DFT results

Calculations on Au2ZnGeTe4 in #82 with SCAN+rVV10 yield a volume of the unit cell of 458.3 Å³ and a number of formula units Z of 2.

Calculations on Ti4CN in I-4m2 with MACE-MPA-0 (machine-learned potential) yield a conventional cell volume (Z = 2) of 157.4 Å³.

Calculations on AlB2 in #191 with SG4 yield a cell volume V (Z = 1) of 25.27 Å³ and a volume per atom of 8.425 Å³.

With PBEsol, we obtain for MgTiF6 in #148 a unit-cell volume (hexagonal axes, Z = 3) of 342.3 Å³ and a volume per atom of 14.26 Å³.

With r2SCAN, we obtain for SrTeO3 in P21/c a unit-cell volume (Z = 4) of 343.4 Å³.

With PBEsol, we obtain for NbTaAl in #194 a cell volume of 100.6 Å³ and a number of atoms in the cell of 6.

Calculations on K2CaBr4 in #12 with PBEsol yield a unit cell volume of 459.3 Å³, a number of atoms in the cell of 14 and a volume per atom of 32.81 Å³.

Calculations on ordered BeZnS1.75Se0.25 in #156 with PET-OMat-S+D3(BJ) (machine-learned potential) yield a unit-cell volume of 272.4 Å³ and a number of atoms in the cell of 16.

With TPSS, we obtain for wurtzite ZnSe in P63mc a conventional cell volume of 93.25 Å³, a number of atoms in the cell of 4 and a volume per atom of 23.31 Å³.

With PBE, we obtain for Be2Al2O5 in C2/m a volume of the conventional unit cell of 145.8 Å³, a number of atoms in the cell of 18 and a volume per atom of 8.100 Å³.

Calculations on LaAu in Cmcm with SevenNet-l3i5 (machine-learned potential) yield a volume of the conventional unit cell of 225.1 Å³ and a number of atoms in the cell of 8.

Calculations on MoSeS in #164 with r2SCAN+rVV10 yield a cell volume (6 atoms) of 117.1 Å³.

With PET-MAD-S 1.6 (machine-learned potential), we obtain for NaYSeTe in #24 a cell volume V of 531.6 Å³, a number of formula units Z of 4 and a volume per atom of 33.22 Å³.

Calculations on K3VTe4 in #217 with PBEsol yield a conventional cell volume of 577.2 Å³ and a number of atoms in the cell of 16.

With r2SCAN, we obtain for Ta8Si3C in #89 a unit cell volume of 183.1 Å³ and a number of atoms in the cell of 12.

With HSE12s, we obtain for Ti5SnGa2O2 in #38 a cell volume V (20 atoms) of 292.8 Å³.

Calculations on Cu3NiAl8 in #221 with MS-B86bl yield a unit-cell volume of 188.5 Å³ and a number of formula units Z of 1.

With HSE06, we obtain for EuMg5 in #12 a cell volume of 318.9 Å³ and a number of atoms in the cell of 12.

Calculations on Zr2AuC in #166 with SOGGA yield a cell volume V (hexagonal axes, 12 atoms) of 197.6 Å³.

Calculations on phenacite (Be2SiO4) with revPBE+D3 yield a unit cell volume (hexagonal axes) of 1115 Å³, a number of formula units Z of 18 and a volume per atom of 8.850 Å³.

Calculations on YSc3Al2N6 in #25 with PET-OMat-S (machine-learned potential) yield a unit-cell volume (Z = 1) of 134.1 Å³.

Calculations on HfCuSn in F-43m with r2SCAN yield a volume of the conventional unit cell (Z = 4) of 233.9 Å³.

Calculations on Ni3P in I-4 with vdW-DF-cx yield a conventional cell volume of 341.1 Å³ and a number of formula units Z of 8.

With r2SCAN, we obtain for SrCu6As4 in #139 a unit-cell volume (22 atoms) of 367.8 Å³.